r2SCAN meta-GGA gives BaMnRhAs2 (I-4m2) (remark: metallic, and in good metals electrons carry most of the heat) a bulk over shear modulus of 2.06, a longitudinal sound speed of 3.98 km/s, a transverse sound speed of 2.16 km/s, a mean sound speed of 2.41 km/s, a Debye temperature of 257 K and a minimum lattice thermal conductivity of 0.59 W/(m K).
r2SCAN+rVV10 gives CdTl2SnPo4 (I-42m) a bulk over shear modulus of 1.92, a longitudinal sound speed of 2.23 km/s, a transverse sound speed of 1.24 km/s, a mean sound speed of 1.38 km/s, a Debye temperature of 126 K and a minimum lattice thermal conductivity of 0.25 W/(m K).
r2SCAN+rVV10 gives Bi2Te (P-3m1) a bulk over shear modulus of 1.78, a longitudinal sound speed of 2.67 km/s, a transverse sound speed of 1.51 km/s, a mean sound speed of 1.68 km/s, a Debye temperature of 153 K and a minimum lattice thermal conductivity of 0.30 W/(m K).
r2SCAN meta-GGA predicts that CuCo4InSe8 (F-43m) has a bulk over shear modulus of 2.12, a longitudinal sound speed of 4.82 km/s, a transverse sound speed of 2.59 km/s, a mean sound speed of 2.89 km/s, a Debye temperature of 323 K and a minimum lattice thermal conductivity of 0.78 W/(m K).
r2SCAN meta-GGA predicts that KVO2(SeO4)·H2O (P21/c) has a bulk over shear modulus of 2.00, a longitudinal sound speed of 4.50 km/s, a transverse sound speed of 2.46 km/s, a mean sound speed of 2.75 km/s, a Debye temperature of 353 K and a minimum lattice thermal conductivity of 0.98 W/(m K).
r2SCAN meta-GGA gives Sc3Ni8Zn (R3m) (remark: metallic, and in good metals electrons carry most of the heat) a bulk over shear modulus of 2.39, a longitudinal sound speed of 5.90 km/s, a transverse sound speed of 3.06 km/s, a mean sound speed of 3.42 km/s, a Debye temperature of 434 K and a minimum lattice thermal conductivity of 1.2 W/(m K).
r2SCAN meta-GGA gives Ba2Ca5 (R-3m) (remark: metallic, and in good metals electrons carry most of the heat) a bulk over shear modulus of 1.73, a longitudinal sound speed of 3.23 km/s, a transverse sound speed of 1.85 km/s, a mean sound speed of 2.05 km/s, a Debye temperature of 168 K and a minimum lattice thermal conductivity of 0.29 W/(m K).
r2SCAN+U gives ZnNi2IrO6 (R3) a bulk over shear modulus of 2.75, a longitudinal sound speed of 5.75 km/s, a transverse sound speed of 2.85 km/s, a mean sound speed of 3.20 km/s, a Debye temperature of 438 K and a minimum lattice thermal conductivity of 1.4 W/(m K).